DFT results

| formula | space group | system | method | remark | result |
|---|---|---|---|---|---|
| Ba3In2O6 | I4/mmm | interstitial O | r²SCAN with HSE06 band edges | further charges may be stable | emission FWHM at 300 K for electron capture in charge state -1 0.52 eV |
| P6/mmm ThNi2(10-11) on Pmc21 AlGaN2(100) [wurtzite (11-20)], fit 4 | - | - | r²SCAN+rVV10 with HSE06 band edges | this method failed a lab check: a barrier's change between two metals on one substrate | n-SBH 1.99 eV; p-SBH 2.40 eV |
| La4Ir3 | No. 12 | - | r2SCAN | - | ε′(633 nm) 5.5; imaginary part of the dielectric constant at a wavelength of 633 nm 14 |
| MgSb6S8I4 | No. 2 | - | r²SCAN+rVV10 | - | electric field gradient Vzz at Mg -0.74 ×10²¹ V/m²; η of the EFG at Mg 0.43; abs(CQ) for Mg 3.54 MHz; highest pure quadrupole resonance frequency of magnesium 1.03 MHz |
| SrZrN2 | No. 166 | - | Boltzmann equation in r²SCAN | - | off-diagonal share of the lattice thermal conductivity at 300 K from r2SCAN Boltzmann transport 8.52 %; r2SCAN Boltzmann-transport lattice thermal conductivity anisotropy (highest/lowest direction) at 300 K 1.33; lattice thermal conductivity along the least conductive direction at 300 K (BTE, r2SCAN) 3.72 W/m-K; average frequency-normalised phonon broadening at 300 K at the r2SCAN level 6.5 %; r2SCAN direction-averaged lattice thermal conductivity κL at 300 K 4.54 W/m-K |
| Ca3Cu2Zn2P4 | P-3m1 | - | r²SCAN+SOC | The undoped crystal's own electrons and holes change the coefficient by 10 μV/K or more up to 10¹⁸ per cm³ at 300 K, up to 10¹⁹ at 600 K and up to 10²⁰ at 900 K, and the second set's often at heavier doping and lower temperature too. Those values hang on the gap, and on giving electrons and holes the same relaxation time. r2SCAN usually makes a gap too narrow. HSE06 gives these bands a gap of 0.64 eV | Seebeck tensor component Saa at 300 K without doping 222 μV/K; Seebeck tensor component Saa at 600 K without doping 137 μV/K; Seebeck tensor component Saa at 900 K without doping 96 μV/K; intrinsic Scc(300 K) -423 μV/K; intrinsic Scc(600 K) -352 μV/K; intrinsic Scc(900 K) -319 μV/K |
| α-BaCu4S3 | - | - | r2SCAN | - | energy separation ΔE to the next valence band 0.00 eV |
| Sr3Ti2VO8 | No. 164 | - | r²SCAN+U shifted to the HSE06 gap | - | calculated offset of the absorption onset above the band gap 0.42 eV; optical absorption edge at 10 μm⁻¹ (direct transitions only) 2.85 eV; α at 589 nm (direct transitions only) 0.00 per μm; ideal solar cell efficiency for a 0.5 μm thick absorber with direct absorption only 7.1 % |